Calculated properties

With r2SCAN meta-GGA, we obtain for Y2CoNi3Ga4 (space group P-4m2, #115) a net magnetic moment of 0.00 μB per formula unit.